[r2SCAN+U] EuAg7Mn7InF48 (P1): density = 4.56 g/cm³
[DFT-r2SCAN] Zn2BeO3 (Cmc21): density = 5.28 g/cm³, energy above competing phases = 21 meV/atom, cohesive energy = 4.61 eV/atom
[r2SCAN+rVV10] Tl2TiO3 (Pnma): density = 7.50 g/cm³, energy above competing phases = -33 meV/atom, cohesive energy = 5.12 eV/atom
[DFT-r2SCAN] Ba4Nb2O9 (P321): density = 5.64 g/cm³, energy above competing phases = -29 meV/atom, cohesive energy = 6.27 eV/atom
[r2SCAN+rVV10] La3Al2Sn2 (Immm): density = 5.82 g/cm³, energy above competing phases = 1 meV/atom, cohesive energy = 4.65 eV/atom, states at Fermi level = 0.40 per eV per atom
[r2SCAN+rVV10] MgCdSb2 (P42/mmc): density = 4.49 g/cm³, energy above competing phases = 170 meV/atom, cohesive energy = 2.26 eV/atom, states at Fermi level = 0.06 per eV per atom
[DFT-PBEsol] Cr3FeAl4 (P4/mmm) (remark: not the ground state): density = 5.094 g/cm³, mean distance to the nearest neighbour = 2.552 Å, lattice constant a = 2.974 Å, lattice constant c = 11.79 Å, mean distance from the Cr site to its 14 nearest neighbours = 2.757 Å
[r2SCAN+rVV10] amorphous Si-P-Ti-O (cation ratio Si:P:Ti = 57:27:16) (remark: a learned potential made the glass): density = 2.404 g/cm³, Young's modulus = 60.012 GPa, mean coordination of the cations = 4.176, mean bond length = 1.646 Å, formation energy = -2.814 eV/atom
[DFT-r2SCAN] ScNbMoO7 (Cm): density = 4.21 g/cm³, cohesive energy = 6.39 eV/atom
[r2SCAN+rVV10] MgHg3N4 (P-43m), nonmagnetic calculation: density = 9.13 g/cm³, cohesive energy = 1.78 eV/atom, states at Fermi level = 0.78 per eV per atom
[r2SCAN+rVV10] Ti2SnO5 (I4mm): density = 5.22 g/cm³, energy above competing phases = 222 meV/atom, cohesive energy = 6.12 eV/atom
[r2SCAN+U] Li2FeMoO4 (I-4m2): density = 5.07 g/cm³, energy above competing phases = 11 meV/atom